Computed values

Ba2Al2I (space group P63/mmc, no. 194); r2SCAN+rVV10; net magnetisation 0.00 μB per formula unit